Simulation summary

Within r²SCAN, ScAcO2S in P4mm, no. 99 is found to have a mean electron effective mass of 0.84 electron masses.